{"formula": "V₂Cr₂Al", "sg": "No. 166", "xc": "r²SCAN", "real dielectric function ε_1(633 nm)": 21, "optical dielectric constant (imaginary part, 633 nm)": 26}
{"formula": "NiV(BO₃)₂", "sg": "No. 2", "xc": "r²SCAN+U", "absolute value of the nuclear quadrupole coupling constant of vanadium [MHz]": 11.9, "maximum vanadium nuclear quadrupole resonance (NQR) frequency [MHz]": 2.52, "electric field gradient (EFG) V_zz at boron nuclei [×10²¹ V/m²]": 2.81, "quadrupole asymmetry parameter for boron": 0.05, "absolute value of the nuclear quadrupole coupling constant of boron [MHz]": 2.76, "maximum boron nuclear quadrupole resonance (NQR) frequency [MHz]": 1.38}
{"formula": "Mo₄GaSiC₂", "sg": "No. 187", "xc": "r²SCAN", "average Bader volume per Mo atom [Å³]": 13.4, "average Bader volume per Ga atom [Å³]": 16.9, "average Bader volume per Si atom [Å³]": 15.3, "average Bader volume per C atom [Å³]": 9.3}
{"formula": "CaPdTe", "sg": "No. 194", "case": "conduction electrons", "xc": "r²SCAN with spin–orbit coupling", "remark": "The undoped crystal's own electrons and holes change the coefficient by 10 μV/K or more up to 10¹⁸ per cm³ at 300 K, up to 10¹⁹ at 600 K and up to 10²⁰ at 900 K, and the second set's often at heavier doping and lower temperature too. Those values, of which some even have their sign reversed, hang on the gap, and on giving electrons and holes the same relaxation time. r2SCAN usually makes a gap too narrow. HSE06 gives these bands a gap of 0.14 eV", "Seebeck coefficient at room temperature and a carrier concentration of 1e+18 cm⁻³ [μV/K]": -104, "Seebeck coefficient at room temperature and a carrier concentration of 1e+19 cm⁻³ [μV/K]": -98, "Seebeck coefficient at room temperature and a carrier concentration of 1e+20 cm⁻³ [μV/K]": -107, "Seebeck coefficient at room temperature and a carrier concentration of 1e+21 cm⁻³ [μV/K]": -102}